Computed values

trigonal calcium cobalt hydride (Ca₃Co₂H₁₂) in P3̄m1, No. 164 | r2SCAN meta-GGA | m_h* (ab plane): 43 m_0 | c-axis hole effective mass: 49 m_0
orthorhombic rubidium lead neptunium chloride (RbPb₂NpCl₈) in Pmmm, No. 47 | r2SCAN+rVV10 | effective mass of holes in the b direction: 6.1 m_0
trigonal AuRhTeO₆ in P3̄1c, No. 163 | r2SCAN meta-GGA | m_h* (ab plane): 1.1 m_0 | c-axis hole effective mass: 3.1 m_0
monoclinic strontium magnesium protactinium nitride (SrMgPaN₃) in P2₁/m, No. 11 | r2SCAN meta-GGA | effective mass of holes in the b direction: 0.91 m_0 | c-axis hole effective mass: 3.8 m_0 | hole effective mass perpendicular to the bc plane: 14 m_0
triclinic cerium silver bromide (CeAgBr₆) in P1̄, No. 2 | r2SCAN+rVV10 | m_h* along [011̄]: 0.45 m_0 | hole eff. mass (11° from [111]): 3.2 m_0 | hole eff. mass (17° from [11̄0]): 13 m_0
monoclinic rubidium scandium hafnium telluride (Rb₂Sc₂HfTe₆) in C2/m, No. 12 | r2SCAN+rVV10 | hole effective mass along [100]: 0.25 m_0 | effective mass of holes in the b direction: 0.26 m_0 | out-of-plane hole effective mass (⊥ ab): 9.6 m_0
orthorhombic barium bismuth sulfide (BaBiS₃) in P2₁2₁2₁, No. 19 | r2SCAN+rVV10 | hole effective mass along [100]: 0.98 m_0 | effective mass of holes in the b direction: 2.3 m_0 | c-axis hole effective mass: 2.3 m_0
monoclinic K₂ScSbTe₄ in P2/m, No. 10 | r2SCAN+rVV10 | m_h at 2° to [100]: 0.38 m_0 | effective mass of holes in the b direction: 1.5 m_0 | hole effective mass at 2° from the c* axis: 6.9 m_0
triclinic C₄H₈O₂ in P1̄, No. 2 | r2SCAN+rVV10 | m_h at 2° to [100]: 2.1 m_0 | effective mass of holes at 3° to the c-axis: 8.1 m_0
orthorhombic K₅SbO₄Br₂ in Amm2, No. 38 | r2SCAN+rVV10 | c-axis hole effective mass: 2.7 m_0 | effective mass of holes in the b direction: 3.8 m_0
C13H16BNO2 in C2/c | r2SCAN+rVV10 | m_h at 12° to [100]: 3.8 m_0 | effective mass of holes in the b direction: 12 m_0 | hole effective mass at 12° from the c* axis: 18 m_0
monoclinic rubidium yttrium uranium telluride (Rb₂YUTe₄) in P2/m, No. 10 | r2SCAN+rVV10 | effective mass of holes in the b direction: 1.1 m_0